GeS(100) (Pnma) on Ag2BaS2(0001) (P-3m1) was studied in r²SCAN+rVV10, where its work of separation equals 0.604 J/m², its shortest distance across equals 2.66 Å and its interface dipole equals -0.378 eV.
the In0.125Al0.625Ga0.25As0.3125Sb0.6875/AlGaSb (Al fraction 0.8125) interface on a (001) GaSb substrate was studied in HSE06 + spin-orbit coupling, where its electron barrier from the first layer into the second equals 0.159 eV, its hole barrier from the first layer into the second equals -0.0339 eV, its calculated first layer's gap equals 1.25 eV and its calculated second layer's gap equals 1.37 eV.
V4GaSi (P4/mmm) was studied in DFT-PBEsol, where its elastic constant C33 equals 320.2 GPa, its elastic constant C44 equals 114.3 GPa, its Poisson's ratio (Hill average) equals 0.289, its longitudinal speed of sound in a polycrystal equals 6.990 km/s, its transverse speed of sound in a polycrystal equals 3.807 km/s and its elastic Debye temperature equals 536.9 K.
ScZr2Ru (Immm, #71) was studied in DFT-r2SCAN, where its interband ε2 (3 eV) equals 17 and its interband ε2 (5 eV) equals 11.